Computed values

Crystal; Space group; Method; Result
Au2Ca2In3Mg; Cm, no. 8; r²SCAN; "single-crystal elastic constant C44 50.7 GPa; single-crystal elastic constant C55 33.1 GPa; single-crystal elastic constant C66 28.5 GPa; single-crystal elastic constant C15 1.2 GPa; single-crystal elastic constant C25 3.6 GPa; single-crystal elastic constant C35 0.4 GPa"
GeNdSi; Imma, no. 74; r²SCAN; mean atomic volume 22 Å3/atom
Ta11PdSi24; C2; r²SCAN; "shear modulus G 139 GPa; E 335 GPa"
Cl6MoPb; C2/c, no. 15; HSE06; magnitude of the largest Mo magnetic moment within atomic spheres 1.36 Bohr magnetons